Simulation summary

| formula | space group | method | remark | bulk over shear modulus | longitudinal sound speed [km/s] | transverse sound speed [km/s] | mean sound speed [km/s] | Debye temperature [K] | minimum lattice thermal conductivity [W/(m K)] |
|---|---|---|---|---|---|---|---|---|---|
| SnAu6Ag | #187 | r²SCAN | metallic, and in good metals electrons carry most of the heat | 6.90 | 3.08 | 1.07 | 1.22 | 138 | 0.42 |